First-principles data

crystal	space group	functional	result
bytízite (Cu3SbSe3)	-	rVV10	unit cell volume (28 atoms) 610.1 Å³
barium silicide (BaSi2)	P4_332	r²SCAN	unit cell volume 306.1 Å³; number of formula units Z 4
Si7GeSn6	Imm2	r²SCAN	unit cell volume (Z = 2) 733.5 Å³
In4B3N6P	R3m	PET-OMat-S (machine-learned potential)	unit cell volume (hexagonal axes, Z = 3) 527.3 Å³; volume per atom 12.56 Å³
Lu6Ni2In	Immm	r²SCAN	unit cell volume 838.1 Å³; number of formula units Z 4; volume per atom 23.28 Å³
GaAlAsSb	Pmm2	SevenNet-0+D3(BJ) (machine-learned potential)	unit cell volume 102.7 Å³; number of formula units Z 1
MgAuB4	P6/mmm	r²SCAN	unit cell volume 59.70 Å³; number of formula units Z 1; volume per atom 9.950 Å³
Ca2Pt2In	C2/c	r²SCAN	unit cell volume (20 atoms) 452.7 Å³
β-white elemental phosphorus	-	r²SCAN+D3(BJ)	unit cell volume 620.3 Å³; number of atoms in the cell 24; volume per atom 25.84 Å³
Ca5Pd2Ag2	Cmce	r²SCAN	unit cell volume 946.1 Å³; number of formula units Z 4; volume per atom 26.28 Å³
CsRbK2OCl2	I4mm	r²SCAN+rVV10	unit cell volume 435.8 Å³; number of formula units Z 2
RuNi5Al6	Cmmm	r²SCAN	unit cell volume 288.1 Å³; number of atoms in the cell 24